Simulation summary

| Formula | Space group | Method | Remark | Result |
|---|---|---|---|---|
| LiEu2Si3 | C2/m | PBE+U | - | volume of the unit cell 542.2 Å³; number of formula units Z 4; volume per atom 22.59 Å³ |
| PbHgSeTe | R3m | PBE+D3(BJ) | - | volume of the unit cell (hexagonal axes) 423.7 Å³; number of atoms in the cell 12; volume per atom 35.31 Å³ |
| Dy2SiAt2 | R-3m | r2SCAN+rVV10 | - | volume of the unit cell (hexagonal axes, Z = 3) 500.2 Å³ |
| ordered AlP$_{0.75}$As$_{0.25}$ | Pmm2 | DFT (PBEsol) | - | volume of the unit cell 168.8 Å³; number of atoms in the cell 8 |
| Cd$_{5}$ZnO$_{6}$ | P$\bar{4}$m2 | PBEsol+D3(BJ)+U | - | volume of the unit cell 220.4 Å³; number of formula units Z 1 |
| Li$_{2}$Mg$_{5}$B$_{4}$N$_{8}$ | C2 | DFT (r2SCAN) | - | volume of the unit cell (38 atoms) 514.5 Å³ |
| Ba2V2Se2OF2 | I4/mmm | r2SCAN+D3(BJ) | not the ground state | volume of the unit cell (18 atoms) 343.0 Å³; volume per atom 19.06 Å³ |
| Cs$_{2}$CuScI$_{6}$ | Fm$\bar{3}$m | PET-MAD-S 1.6 (machine-learned potential) | - | volume of the unit cell 1557 Å³; number of formula units Z 4; volume per atom 38.92 Å³ |
| RbCa$_{2}$Ta$_{3}$O$_{10}$ (rubidium calcium tantalate) | P4/mmm | hybrid DFT (HSE06) | - | volume of the unit cell (Z = 1) 231.2 Å³ |
| NaSrTiNbO$_{6}$ | F$\bar{4}$3m | DFT (r2SCAN) | - | volume of the unit cell 485.4 Å³; number of formula units Z 4 |
| BiFeO$_{3}$ (BFO) | Ima2 | r2SCAN+U | - | volume of the unit cell (Z = 4) 252.2 Å³; volume per atom 12.61 Å³ |
| LaCO | C2/m | DFT (r2SCAN) | - | volume of the unit cell (12 atoms) 206.9 Å³ |
| Mn$_{2}$Pd$_{6}$Cu | Immm | DFT (r2SCAN) | - | volume of the unit cell (18 atoms) 261.7 Å³ |
| PbSn$_{3}$Se$_{4}$ | Cmmm | DFT (r2SCAN) | - | volume of the unit cell 445.2 Å³; number of formula units Z 2; volume per atom 27.83 Å³ |
| ordered Mg$_{0.5}$Hg$_{0.5}$Se | Pmn2$_{1}$ | r2SCAN+rVV10 | - | volume of the unit cell 219.4 Å³; number of atoms in the cell 8 |
| PbLi$_{2}$Sn | Fm$\bar{3}$m | DFT (PBE) | - | volume of the unit cell 346.0 Å³; number of formula units Z 4 |
| MgZnSSe | R3m | DFT (r2SCAN) | - | volume of the unit cell (hexagonal axes) 816.4 Å³; number of atoms in the cell 36 |
| monoclinic zirconium dioxide | - | CHGNet 0.3.0 (machine-learned potential) | - | volume of the unit cell (12 atoms) 147.0 Å³ |
| YTi2 | R-3m | DFT (r2SCAN) | - | volume of the unit cell (hexagonal axes, 9 atoms) 194.8 Å³ |
| Mg$_{2}$Pt | P6$_{2}$22 | PET-OMat-S (machine-learned potential) | - | volume of the unit cell 344.8 Å³; number of atoms in the cell 18 |
| Ti$_{2}$Al | Cmcm | WC | - | volume of the unit cell (12 atoms) 195.0 Å³; volume per atom 16.25 Å³ |
| LiRh$_{2}$NbO$_{6}$ | C2/m | DFT (r2SCAN) | - | volume of the unit cell (20 atoms) 237.2 Å³ |
| CuNi$_{2}$GeO$_{6}$ | R3 | PET-OMat-S (machine-learned potential) | - | volume of the unit cell (hexagonal axes, 30 atoms) 295.2 Å³ |
| Ga$_{3}$AlPSb$_{3}$ | Cm | DFT (r2SCAN) | - | volume of the unit cell 425.8 Å³; number of atoms in the cell 16 |
| Mg$_{4}$Pb$_{4}$Te$_{3}$SSe$_{4}$ | P1 | PET-OMat-S (machine-learned potential) | - | volume of the unit cell (16 atoms) 434.1 Å³ |
| BaYZr2O5N | P1 | DFT (r2SCAN) | - | volume of the unit cell (10 atoms) 142.8 Å³ |
| Ca$_{4}$Zn$_{4}$As$_{3}$PH$_{4}$ | Cm | DFT (r2SCAN) | - | volume of the unit cell 562.1 Å³; number of atoms in the cell 32 |
| Na$_{2}$RhH$_{7}$ | Cmcm | DFT (r2SCAN) | - | volume of the unit cell (Z = 4) 393.2 Å³ |
| Cs$_{2}$SrMgBr$_{6}$ | Fm$\bar{3}$m | AM05+U | - | volume of the unit cell 1455 Å³; number of formula units Z 4 |
| Ta$_{3}$Rh$_{3}$Pd$_{2}$ | Pmmm | DFT (r2SCAN) | - | volume of the unit cell (Z = 1) 122.2 Å³ |
| Mn$_{2}$PtGa | I4/mmm | DFT (r2SCAN) | - | volume of the unit cell 116.6 Å³; number of formula units Z 2 |
| Y$_{2}$LuScS$_{6}$ | C2/m | optPBE-vdW | - | volume of the unit cell 434.8 Å³; number of formula units Z 2; volume per atom 21.74 Å³ |